r²SCAN gives K2TiF6 (space group P63mc) a bandgap (r2SCAN, SOC not included) of 5.54 eV.
r²SCAN gives Pd5GeBi (space group P4/mmm) an average Bader charge of Pd of -0.23 e, an average Bader charge of Ge of 0.52 e and an average Bader charge of Bi of 0.61 e.
DD-RSH-CAM predicts that the Li_Ca defect in orthorhombic CaGe2O5 (remark: further charges may be stable) has a (0/-) acceptor level above the valence band of 2.46 eV and a (0/-) acceptor level below the conduction band of 3.97 eV.
r²SCAN with HSE06 band edges predicts that the Mg_i defect in collinsite (Ca2Mg(PO4)2·2H2O) (growth conditions giving the lowest defect formation energy) (remark: further charges may be stable) has an E_f(q = +2, EF = E_VBM) of -2.32 eV, an E_f(q = +1, EF = E_VBM) of 2.73 eV and an E_f(q = 0, EF = E_VBM) of 5.81 eV.
r²SCAN+rVV10 gives Mo3Se2S4 (space group P3m1) a number of electrons in occupied 4d states per Mo atom of 5.2, a DOS-weighted average of E − E_VBM over occupied Mo 4d states of -3.38 eV, a number of electrons in occupied 4p states per Se atom of 4.2, a DOS-weighted average of E − E_VBM over occupied Se 4p states of -3.27 eV, a number of electrons in occupied 3p states per S atom of 4.3 and a DOS-weighted average of E − E_VBM over occupied S 3p states of -3.94 eV.
r²SCAN gives Ca2Rh5ZnSi2 (space group P4/mbm) a density of 7.56 g/cm^3.
r²SCAN predicts that ScPd3Ga2 (space group P-3m1) has a volume-normalized absorption cross section of a small nanosphere in water (400–700 nm) of 22 μm²/μm³ and a volume-normalized absorption cross section of a small nanosphere in water (700–1350 nm) of 6.8 μm²/μm³.
r²SCAN predicts that Co2NiAl (space group I-4m2) has a position of the reflectivity dip of 600 nm and a dip reflectance of 53 %.